DFT results

Calculations on intermetallic Ta4NiGa [I422, No. 97] (spin-orbit: if heavy) with the Boltzmann equation for a metal (r2SCAN, scaled by Ziman's formula, with PBEsol's spin-orbit correction) yield a phonon-limited resistivity at 77 K by Ziman's formula in r2SCAN, with any correction for spin-orbit coupling of 12.48 μΩ cm.
With the Boltzmann equation for a metal (r2SCAN, scaled by Ziman's formula, with PBEsol's spin-orbit correction), we obtain for LuScSbTe [Pmma, No. 51] (spin-orbit: if heavy) a phonon-limited resistivity at 77 K by Ziman's formula in r2SCAN, with any correction for spin-orbit coupling of 4.16 μΩ cm.